Computed values

Task: estimate the r²SCAN+rVV10 result for La₃CsSb₂Te₂ (P6₃/mmc).
Answer: magnetic moment 0.00 μB per formula unit